Simulation summary

* LuCo (space group Pm-3m): PBEsol+DMFT Sommerfeld coefficient γ 5.384 mJ/(mol K²)
* BaSr3Mg8 (space group #156): r2SCAN meta-GGA E above hull 4 meV per atom, crystal binding energy relative to isolated atoms 1.86 eV atom⁻¹, density of states at the Fermi level 0.73 per eV per atom, band-structure Sommerfeld coefficient γ_band 20.8 mJ/(mol K²), density 2.57 g/cm^3
* ZrF4 (space group P-1): r2SCAN meta-GGA phonon entropy at 50 K 7.0 J/(mol K), phonon entropy at 100 K 26.5 J/(mol K), phonon entropy at 200 K 71.0 J/(mol K), phonon entropy at 298 K 108.5 J/(mol K), phonon entropy at 600 K 186.5 J/(mol K), phonon entropy at 1000 K 248.0 J/(mol K) [measured: ZrF4 (C2/c): standard entropy = 104.7 J/(mol K) (298 K)]
* Sc4Co2PdZn (space group R-3m): r2SCAN meta-GGA E above hull 47 meV per atom, crystal binding energy relative to isolated atoms 4.35 eV atom⁻¹, density of states at the Fermi level 0.51 per eV per atom, band-structure Sommerfeld coefficient γ_band 9.68 mJ/(mol K²), density 5.74 g/cm^3
* TiNbAu (space group #11): r2SCAN meta-GGA E above hull 73 meV per atom, crystal binding energy relative to isolated atoms 5.10 eV atom⁻¹, density of states at the Fermi level 0.80 per eV per atom, band-structure Sommerfeld coefficient γ_band 5.67 mJ/(mol K²), density 10.83 g/cm^3, ΔEf with SOC -0.277 eV atom⁻¹
* Hg3PaCl6 (space group #12): r2SCAN+rVV10 E above hull 0.0 meV per atom, crystal binding energy relative to isolated atoms 3.14 eV atom⁻¹, density of states at the Fermi level 0.07 per eV per atom, band-structure Sommerfeld coefficient γ_band 1.7 mJ/(mol K²), density 5.45 g/cm^3, ΔEf with SOC -1.445 eV atom⁻¹
* Ti(IO3)4 (space group #2): r2SCAN+rVV10 CV,m at 50 K 76 J/(mol K), CV,m at 100 K 160 J/(mol K), CV,m at 200 K 265 J/(mol K), CV,m at 298 K 323 J/(mol K), CV,m at 600 K 391 J/(mol K), CV,m at 1000 K 411 J/(mol K)
* glassy Y/La-doped HfO2 (18 cation % Y and 6 cation % La): r2SCAN+rVV10 (remark: a learned potential made the glass) S_vib at T = 300 K 2.51 k_B per atom, ZPE 65.1 meV per atom
* Pb3Zn3WO6(PO4)2 (space group #150): r2SCAN meta-GGA CV,m at 50 K 126 J/(mol K), CV,m at 100 K 230 J/(mol K), CV,m at 200 K 352 J/(mol K), CV,m at 298 K 426 J/(mol K), CV,m at 600 K 520 J/(mol K), CV,m at 1000 K 552 J/(mol K)
* CaMnGe (space group #129): r2SCAN meta-GGA phonon entropy at 50 K 7.5 J/(mol K), phonon entropy at 100 K 30.6 J/(mol K), phonon entropy at 200 K 71.4 J/(mol K), phonon entropy at 298 K 99.0 J/(mol K), phonon entropy at 600 K 149.7 J/(mol K), phonon entropy at 1000 K 187.5 J/(mol K)
* Al2Te2Se (space group Imm2): r2SCAN+rVV10 CV,m at 50 K 45.5 J/(mol K), CV,m at 100 K 75.5 J/(mol K), CV,m at 200 K 104.0 J/(mol K), CV,m at 298 K 114.0 J/(mol K), CV,m at 600 K 122.0 J/(mol K), CV,m at 1000 K 123.5 J/(mol K)
* perovskite CaFeO3 (space group #62): r2SCAN+U E above hull 0.0 meV per atom, density of states at the Fermi level 0.12 per eV per atom, band-structure Sommerfeld coefficient γ_band 1.40 mJ/(mol K²), density 4.46 g/cm^3
* NbVW14 (space group #65): r2SCAN meta-GGA E above hull 10 meV per atom, crystal binding energy relative to isolated atoms 7.70 eV atom⁻¹, density of states at the Fermi level 0.37 per eV per atom, band-structure Sommerfeld coefficient γ_band 13.9 mJ/(mol K²), density 17.79 g/cm^3, ΔEf with SOC -0.034 eV atom⁻¹
* Sr2Pd5Ge3 (space group #72): r2SCAN meta-GGA E above hull 25 meV per atom, crystal binding energy relative to isolated atoms 4.26 eV atom⁻¹, density of states at the Fermi level 0.46 per eV per atom, band-structure Sommerfeld coefficient γ_band 10.9 mJ/(mol K²), density 7.70 g/cm^3
* Zr4InAlN2 (space group P-6m2): r2SCAN meta-GGA E above hull 31 meV per atom, crystal binding energy relative to isolated atoms 6.00 eV atom⁻¹, density of states at the Fermi level 0.36 per eV per atom, band-structure Sommerfeld coefficient γ_band 6.88 mJ/(mol K²), density 6.55 g/cm^3
* Hf3Ti2As3 (space group #193): r2SCAN meta-GGA E above hull 88 meV per atom, crystal binding energy relative to isolated atoms 5.58 eV atom⁻¹, density of states at the Fermi level 0.83 per eV per atom, band-structure Sommerfeld coefficient γ_band 15.76 mJ/(mol K²), density 10.25 g/cm^3, ΔEf with SOC -0.951 eV atom⁻¹
* rhombohedral Sb (space group R-3m): r2SCAN+rVV10 phonon entropy at 50 K 8.0 J/(mol K), phonon entropy at 100 K 20.0 J/(mol K), phonon entropy at 200 K 35.5 J/(mol K), phonon entropy at 298 K 45.1 J/(mol K), phonon entropy at 600 K 62.4 J/(mol K), phonon entropy at 1000 K 75.1 J/(mol K) [measured: standard entropy = 45.522 J/(mol K) (α-As type, 298 K)]
* Sc2RuPt (space group #123): PBEsol+DMFT Sommerfeld coefficient γ 2.108 mJ/(mol K²)
* Rh5PdGa6 (space group #71): r2SCAN meta-GGA E above hull 37 meV per atom, crystal binding energy relative to isolated atoms 4.71 eV atom⁻¹, density of states at the Fermi level 0.49 per eV per atom, band-structure Sommerfeld coefficient γ_band 13.9 mJ/(mol K²), density 10.49 g/cm^3
* BaGe5 (space group Imma): r2SCAN meta-GGA E above hull 126 meV per atom, crystal binding energy relative to isolated atoms 3.76 eV atom⁻¹, density of states at the Fermi level 0.23 per eV per atom, band-structure Sommerfeld coefficient γ_band 3.30 mJ/(mol K²), density 5.81 g/cm^3
* Y4MgCo (space group #216): r2SCAN meta-GGA E above hull 19 meV per atom, crystal binding energy relative to isolated atoms 3.88 eV atom⁻¹, density of states at the Fermi level 0.85 per eV per atom, band-structure Sommerfeld coefficient γ_band 12.06 mJ/(mol K²), density 4.58 g/cm^3
* NaBa2RuO6, (110) thin film, ~12 Å thick: PBEsol+DMFT Sommerfeld coefficient γ 30.11 mJ/(mol K²)
* Mo2GeSi3 (space group #123): PBEsol+DMFT Sommerfeld coefficient γ 1.014 mJ/(mol K²)
* Ti2VAl (space group #123): r2SCAN meta-GGA E above hull 31 meV per atom, crystal binding energy relative to isolated atoms 4.67 eV atom⁻¹, density of states at the Fermi level 0.99 per eV per atom, band-structure Sommerfeld coefficient γ_band 9.32 mJ/(mol K²), density 4.53 g/cm^3